Computed values

At the DFT-r2SCAN level, the (010) facet of Ti₃TaC₄ (space group Cmmm, no. 65) (Ti₂C₂ termination above TiTaC₂ and, on the other side, TiTaC₂ termination above Ti₂C₂) shows an average surface energy of 1.74 J/m2 and a mean direction-averaged surface stress (tensile positive) of 3.6 N/m.
At the DFT-r2SCAN level, the (100) surface of Zr2TiZn3 (space group P4/mmm) (ending in Zr2Ti over 3 Zn and, on the other side, ending in 3 Zn over Zr2Ti) shows an average surface energy of 2.07 J/m2 and a mean direction-averaged surface stress (tensile positive) of 2.7 N/m.
At the DFT-r2SCAN level, the (001) facet of EuPd₂Sb₂ (space group P4/nmm, no. 129) (Pd termination above 2 Sb and, on the other side, Eu termination above Sb) shows an average surface energy of 0.92 J/m2 and a mean direction-averaged surface stress (tensile positive) of -0.2 N/m.
At the DFT-r2SCAN level, the (010) surface of Y3Mg2Au3In (space group Amm2) (ending in half a plane of Mg over Au and, on the other side, ending in half a plane of Mg over YAuIn) shows an average surface energy of 1.22 J/m2 and a mean direction-averaged surface stress (tensile positive) of 1.0 N/m.
According to DFT-r2SCAN, the (010) facet of Zr₃NiIr₂GaAl₂ (space group Amm2, no. 38) (Ir termination above Zr and, on the other side, Al termination above ZrNiGa) has an average surface energy of 2.14 J/m2 and a mean direction-averaged surface stress (tensile positive) of 0.8 N/m.
According to DFT-r2SCAN, the (011̄2) facet of Sc₃ZrAl₈ (space group R3m, no. 160) (2 Sc termination above 2 Al and, on the other side, 6 Al termination above ScZr) has an average surface energy of 1.46 J/m2 and a mean direction-averaged surface stress (tensile positive) of 1.5 N/m.
According to DFT-r2SCAN, the (101) facet of Zr₂FePdBi₂ (space group I4̄2d, no. 122) (half a layer of Pd termination above ZrBi) has an average surface energy of 1.43 J/m2 and a mean direction-averaged surface stress (tensile positive) of 1.0 N/m.
According to DFT-r2SCAN, the (110) facet of AgCd₂GaO₄ (space group I4̄2m, no. 121) (AgGaO₂ termination above O and, on the other side, O termination above 2 Cd) has an average surface energy of 1.04 J/m2 and a mean direction-averaged surface stress (tensile positive) of -0.2 N/m.